Calculated properties

With HSE06+BSE, we obtain for O$_3$Sr (space group Aea2, No. 41) (applied [100]–[010] shear of +4.5%) a binding energy E$_b$ of the lowest-energy direct exciton of 2.544 eV. With HSE06+BSE, we obtain for Be$_2$Li$_3$NaS$_4$ (space group Cm, No. 8) a binding energy E$_b$ of the lowest-energy direct exciton of 0.410 eV, an energy of the lowest optically active exciton of 4.741 eV and an index of refraction at 589 nm (excitons included) of 2.349. Calculations on Fr2KYI6 (space group Fm-3m) with HSE06+BSE yield a binding energy E$_b$ of the lowest-energy direct exciton of 1.361 eV, an energy of the lowest optically active exciton of 3.383 eV and an index of refraction at 589 nm (excitons included) of 2.035. Calculations on AlLuO$_7$Si$_2$ (space group C2, No. 5) with HSE06+BSE (remark: doubtful) yield a binding energy E$_b$ of the lowest-energy direct exciton of 1.364 eV and an index of refraction at 589 nm (excitons included) of 1.823.